Q: What does DFT (PBEsol) give for BNbO4 (I-4) (remark: doubtful)?
A: The hole mass (harmonic mean over directions) is 2.062 m_e.

Q: What does r2SCAN meta-GGA give for Sc2InAlN4 (R-3m)?
A: The hole mass (harmonic mean over directions) is 0.647 m_e.

Q: What does DFT-LDA give for K$_{3}$AsS$_{4}$ (potassium thioarsenate) (I$\bar{4}$3m)?
A: The hole mass (harmonic mean over directions) is 1.289 m_e.

Q: What does r2SCAN+rVV10 give for Cd3HgBe2Te6 (P3m1)?
A: The hole mass (harmonic mean over directions) is 0.238 m_e.